DFT results

r2SCAN+U+rVV10 shifted to the HSE06 gap gives V3SBr6Cl (space group Cm) a calculated absorption onset relative to the band gap of 0.07 eV, a direct absorption onset at α = 10 μm⁻¹ of 2.66 eV, a coefficient of direct absorption for 589 nm light of 0.00 per μm and an ideal PCE at 0.5 μm absorber thickness (direct transitions only) of 18.8 %. r2SCAN+rVV10 shifted to the HSE06 gap predicts that CaMgBiI (space group R-3m) has a calculated absorption onset relative to the band gap of 0.37 eV, a direct absorption onset at α = 10 μm⁻¹ of 2.87 eV, a coefficient of direct absorption for 589 nm light of 0.00 per μm and an ideal PCE at 0.5 μm absorber thickness (direct transitions only) of 14.0 %. r2SCAN shifted to the HSE06 gap gives NaCe2Ag3S6 (space group C2/m) a calculated absorption onset relative to the band gap of 0.07 eV, a direct absorption onset at α = 10 μm⁻¹ of 1.65 eV, a coefficient of direct absorption for 589 nm light of 31 per μm and an ideal PCE at 0.5 μm absorber thickness (direct transitions only) of 30.7 %. r2SCAN shifted to the HSE06 gap gives Dy2SnS5 (space group Pbam) (remark: 4f levels left out) a calculated absorption onset relative to the band gap of 0.58 eV, a direct absorption onset at α = 10 μm⁻¹ of 2.46 eV, a coefficient of direct absorption for 589 nm light of 3.3 per μm and an ideal PCE at 0.5 μm absorber thickness (direct transitions only) of 20.7 %. r2SCAN shifted to the HSE06 gap predicts that Cs3Sr(AsO4)2 (space group C2/m) has a calculated absorption onset relative to the band gap of 0.03 eV, a direct absorption onset at α = 10 μm⁻¹ of 2.20 eV, a coefficient of direct absorption for 589 nm light of 0.00 per μm and an ideal PCE at 0.5 μm absorber thickness (direct transitions only) of 16.2 %. r2SCAN+U shifted to the HSE06 gap gives Cs2RbCrO4 (space group C2) a calculated absorption onset relative to the band gap of 0.12 eV, a direct absorption onset at α = 10 μm⁻¹ of 4.99 eV, a coefficient of direct absorption for 589 nm light of 0.00 per μm and an ideal PCE at 0.5 μm absorber thickness (direct transitions only) of 5.3 %. r2SCAN+rVV10 shifted to the HSE06 gap gives Cs3PaTe4 (space group Cmmm) a calculated absorption onset relative to the band gap of 0.30 eV, a direct absorption onset at α = 10 μm⁻¹ of 2.26 eV, a coefficient of direct absorption for 589 nm light of 6.3 per μm and an ideal PCE at 0.5 μm absorber thickness (direct transitions only) of 21.9 %. r2SCAN shifted to the HSE06 gap predicts that Mg2VNi3Bi3 (space group Cc) has a calculated absorption onset relative to the band gap of 0.14 eV, a direct absorption onset at α = 10 μm⁻¹ of 0.49 eV, a coefficient of direct absorption for 589 nm light of 50 per μm and an ideal PCE at 0.5 μm absorber thickness (direct transitions only) of 0.8 %. r2SCAN+U+rVV10 shifted to the HSE06 gap gives Ti3TeI4Br3 (space group P3m1) a calculated absorption onset relative to the band gap of 0.24 eV, a direct absorption onset at α = 10 μm⁻¹ of 2.69 eV, a coefficient of direct absorption for 589 nm light of 0.00 per μm and an ideal PCE at 0.5 μm absorber thickness (direct transitions only) of 16.2 %. r2SCAN+rVV10 shifted to the HSE06 gap gives InPTe4 (space group P-42c) a calculated absorption onset relative to the band gap of 0.66 eV, a direct absorption onset at α = 10 μm⁻¹ of 2.06 eV, a coefficient of direct absorption for 589 nm light of 13 per μm and an ideal PCE at 0.5 μm absorber thickness (direct transitions only) of 17.8 %. r2SCAN shifted to the HSE06 gap gives Ag5Pd2F12 (space group P-1) a calculated absorption onset relative to the band gap of 0.04 eV, a direct absorption onset at α = 10 μm⁻¹ of 1.90 eV, a coefficient of direct absorption for 589 nm light of 24 per μm and an ideal PCE at 0.5 μm absorber thickness (direct transitions only) of 25.6 %. r2SCAN+rVV10 shifted to the HSE06 gap gives PS2 (space group P2_1) a calculated absorption onset relative to the band gap of 0.09 eV, a direct absorption onset at α = 10 μm⁻¹ of 3.05 eV, a coefficient of direct absorption for 589 nm light of 0.00 per μm and an ideal PCE at 0.5 μm absorber thickness (direct transitions only) of 12.7 %. r2SCAN+U+rVV10 shifted to the HSE06 gap predicts that AgMnBrCl6 (space group C2) has a calculated absorption onset relative to the band gap of 0.08 eV, a direct absorption onset at α = 10 μm⁻¹ of 2.00 eV, a coefficient of direct absorption for 589 nm light of 11 per μm and an ideal PCE at 0.5 μm absorber thickness (direct transitions only) of 30.2 %. r2SCAN+rVV10 shifted to the HSE06 gap gives KLaTe2 (space group R-3m) a calculated absorption onset relative to the band gap of 0.61 eV, a direct absorption onset at α = 10 μm⁻¹ of 2.91 eV, a coefficient of direct absorption for 589 nm light of 0.00 per μm and an ideal PCE at 0.5 μm absorber thickness (direct transitions only) of 5.2 %. r2SCAN+rVV10 shifted to the HSE06 gap gives CaAl2Te4 (space group I422) a calculated absorption onset relative to the band gap of 0.89 eV, a direct absorption onset at α = 10 μm⁻¹ of 3.20 eV, a coefficient of direct absorption for 589 nm light of 0.00 per μm and an ideal PCE at 0.5 μm absorber thickness (direct transitions only) of 4.4 %. r2SCAN shifted to the HSE06 gap+SOC predicts that Cu2TeCl6 (space group R-3) has a calculated absorption onset relative to the band gap of 0.15 eV, a direct absorption onset at α = 10 μm⁻¹ of 2.58 eV, a coefficient of direct absorption for 589 nm light of 0.00 per μm and an ideal PCE at 0.5 μm absorber thickness (direct transitions only) of 11.9 %. r2SCAN shifted to the HSE06 gap predicts that HgBeS2 (space group P-4m2) has a calculated absorption onset relative to the band gap of 0.04 eV, a direct absorption onset at α = 10 μm⁻¹ of 3.22 eV, a coefficient of direct absorption for 589 nm light of 0.79 per μm and an ideal PCE at 0.5 μm absorber thickness (direct transitions only) of 19.2 %. r2SCAN shifted to the HSE06 gap predicts that Bi3BS6 (space group Cmc2_1) has a calculated absorption onset relative to the band gap of 0.35 eV, a direct absorption onset at α = 10 μm⁻¹ of 2.40 eV, a coefficient of direct absorption for 589 nm light of 0.017 per μm and an ideal PCE at 0.5 μm absorber thickness (direct transitions only) of 13.9 %. r2SCAN shifted to the HSE06 gap gives AuRhO2 (space group P6_3/mmc) a calculated absorption onset relative to the band gap of 0.84 eV, a direct absorption onset at α = 10 μm⁻¹ of 2.65 eV, a coefficient of direct absorption for 589 nm light of 0.00 per μm and an ideal PCE at 0.5 μm absorber thickness (direct transitions only) of 7.1 %. r2SCAN shifted to the HSE06 gap+SOC predicts that Zr2Pd2InBi (space group I-42d) has a calculated absorption onset relative to the band gap of 0.31 eV, a direct absorption onset at α = 10 μm⁻¹ of 1.33 eV, a coefficient of direct absorption for 589 nm light of 53 per μm and an ideal PCE at 0.5 μm absorber thickness (direct transitions only) of 14.0 %. r2SCAN shifted to the HSE06 gap predicts that BiCuGe2S6 (space group C2/c) has a calculated absorption onset relative to the band gap of 0.37 eV, a direct absorption onset at α = 10 μm⁻¹ of 2.23 eV, a coefficient of direct absorption for 589 nm light of 1.9 per μm and an ideal PCE at 0.5 μm absorber thickness (direct transitions only) of 17.4 %. r2SCAN shifted to the HSE06 gap gives Zn7P10 (space group Fdd2) a calculated absorption onset relative to the band gap of 0.32 eV, a direct absorption onset at α = 10 μm⁻¹ of 2.71 eV, a coefficient of direct absorption for 589 nm light of 0.00 per μm and an ideal PCE at 0.5 μm absorber thickness (direct transitions only) of 12.8 %. r2SCAN+rVV10 shifted to the HSE06 gap predicts that PbHgS2 (space group R-3m) has a calculated absorption onset relative to the band gap of 0.61 eV, a direct absorption onset at α = 10 μm⁻¹ of 2.83 eV, a coefficient of direct absorption for 589 nm light of 0.00 per μm and an ideal PCE at 0.5 μm absorber thickness (direct transitions only) of 6.1 %. r2SCAN shifted to the HSE06 gap predicts that In2SnS4 (space group Cmcm) has a calculated absorption onset relative to the band gap of 0.94 eV, a direct absorption onset at α = 10 μm⁻¹ of 1.91 eV, a coefficient of direct absorption for 589 nm light of 17 per μm and an ideal PCE at 0.5 μm absorber thickness (direct transitions only) of 9.1 %. r2SCAN+rVV10 shifted to the HSE06 gap gives Cs4Y3NpTe8 (space group R-3m) a calculated absorption onset relative to the band gap of 0.29 eV, a direct absorption onset at α = 10 μm⁻¹ of 3.13 eV, a coefficient of direct absorption for 589 nm light of 2.6 per μm and an ideal PCE at 0.5 μm absorber thickness (direct transitions only) of 22.0 %. r2SCAN shifted to the HSE06 gap gives BiRuSbO6 (space group P-31c) a calculated absorption onset relative to the band gap of 0.03 eV, a direct absorption onset at α = 10 μm⁻¹ of 1.79 eV, a coefficient of direct absorption for 589 nm light of 25 per μm and an ideal PCE at 0.5 μm absorber thickness (direct transitions only) of 27.1 %. r2SCAN+U shifted to the HSE06 gap gives Li4V5O10 (space group P1) a calculated absorption onset relative to the band gap of 0.05 eV, a direct absorption onset at α = 10 μm⁻¹ of 2.25 eV, a coefficient of direct absorption for 589 nm light of 0.00 per μm and an ideal PCE at 0.5 μm absorber thickness (direct transitions only) of 17.4 %. r2SCAN shifted to the HSE06 gap gives CsCr5Se8 (space group C2/m) a calculated absorption onset relative to the band gap of 0.32 eV, a direct absorption onset at α = 10 μm⁻¹ of 1.38 eV, a coefficient of direct absorption for 589 nm light of 28 per μm and an ideal PCE at 0.5 μm absorber thickness (direct transitions only) of 21.7 %. r2SCAN+rVV10 shifted to the HSE06 gap gives C26H26Br2CuN6O2S2 (space group P-1) a calculated absorption onset relative to the band gap of 1.00 eV, a direct absorption onset at α = 10 μm⁻¹ of 4.91 eV, a coefficient of direct absorption for 589 nm light of 0.00 per μm and an ideal PCE at 0.5 μm absorber thickness (direct transitions only) of 2.3 %. r2SCAN+rVV10 shifted to the HSE06 gap predicts that SmPSe4 (space group P-1) (remark: 4f levels left out) has a calculated absorption onset relative to the band gap of 0.46 eV, a direct absorption onset at α = 10 μm⁻¹ of 3.06 eV, a coefficient of direct absorption for 589 nm light of 0.52 per μm and an ideal PCE at 0.5 μm absorber thickness (direct transitions only) of 14.4 %. r2SCAN+rVV10 shifted to the HSE06 gap gives K3TiBr7 (space group Cm) a calculated absorption onset relative to the band gap of 0.03 eV, a direct absorption onset at α = 10 μm⁻¹ of 2.19 eV and an ideal PCE at 0.5 μm absorber thickness (direct transitions only) of 21.5 %. r2SCAN shifted to the HSE06 gap predicts that AgVO3 (silver metavanadate) (space group Cmcm) has a calculated absorption onset relative to the band gap of 0.41 eV, a direct absorption onset at α = 10 μm⁻¹ of 3.43 eV, a coefficient of direct absorption for 589 nm light of 0.00 per μm and an ideal PCE at 0.5 μm absorber thickness (direct transitions only) of 6.2 %.